Simulation summary

The (101) surface plane of tetragonal La<sub>2</sub>Rh<sub>2</sub>Pd [#127] (film thickness 6.9 Å) was studied in DFT (r2SCAN), where its E<sub>surf</sub> equals 1.00 J m⁻².
Within DFT (r2SCAN), the (211) surface plane of cubic chromium [#229] is found to have an E<sub>surf</sub> of 2.94 J m⁻². In experiments on Cr (bcc, Im-3m), the mean surface energy is 2.32 J/m² (value for 0 K).
The (001) surface plane of orthorhombic MnPtCu [#25] was studied in DFT (r2SCAN), where its E<sub>surf</sub> equals 1.77 J m⁻².
The (310) surface of Cs3MnCl5 [I4/mcm] was studied in r²SCAN+U, where its E<sub>surf</sub> equals 0.19 J m⁻².
Within DFT (PBEsol), the (001) surface plane of tetragonal IrNi<sub>2</sub> [#139] (film thickness 5.1 Å) is found to have an E<sub>surf</sub> of 2.52 J m⁻².
The (110) surface plane of tetragonal HfAu<sub>5</sub>Zn<sub>4</sub> [#123] (film thickness 4.4 Å) was studied in DFT (PBEsol), where its E<sub>surf</sub> equals 1.13 J m⁻².
Within DFT (r2SCAN), the (021) surface plane of orthorhombic ScPtGa<sub>2</sub> [#63] (top layer Sc, then 2 Ga) is found to have an E<sub>surf</sub> of 1.52 J m⁻².
Within r²SCAN+rVV10, the (101) surface plane of orthorhombic Ag<sub>3</sub>AsSe<sub>4</sub> [#31] is found to have an E<sub>surf</sub> of 0.39 J m⁻².
Within DFT (PBEsol), the (010) surface of Ca2MgWN4 [Pmn21] (12.8 Å film) is found to have an E<sub>surf</sub> of 0.91 J m⁻².
Within DFT (PBEsol), the (101) surface of Ti4Ni4Ge7 [I4/mmm] (no spin) is found to have an E<sub>surf</sub> of 1.67 J m⁻².
Within r²SCAN+rVV10, the (02-21) surface plane of rhombohedral Th<sub>3</sub>Sb<sub>3</sub>As [#161] (remark: may be polar) is found to have an E<sub>surf</sub> of 1.14 J m⁻².
The (111) surface of Ba2Ta6O15(TeO3)2 [C2/m] (ending in O over O, Te, O, Ba and O) was studied in DFT (r2SCAN), where its E<sub>surf</sub> equals 0.84 J m⁻².
The (10-1) surface plane of triclinic Hg<sub>3</sub>CdGa<sub>2</sub>S<sub>2</sub>Cl<sub>6</sub> [#2] was studied in DFT (r2SCAN), where its E<sub>surf</sub> equals 0.09 J m⁻².
The (100) surface of LaAu [Pnma] (ending in La over Au) was studied in DFT (r2SCAN), where its E<sub>surf</sub> equals 0.99 J m⁻².
The (331) surface plane of cubic CsCrN<sub>2</sub> [#227] was studied in DFT (r2SCAN), where its E<sub>surf</sub> equals 0.67 J m⁻².
The (11-1) surface plane of monoclinic CaTi<sub>5</sub>O<sub>11</sub> [#14] was studied in DFT (r2SCAN), where its E<sub>surf</sub> equals 0.98 J m⁻².